Computed values

At the r2SCAN level, Nb4BSe5 (C2/m) shows a unit-cell volume (20 atoms) of 394.8 Å³. At the WC level, rhombohedral LaOF shows a unit-cell volume (hexagonal axes, Z = 6) of 282.3 Å³.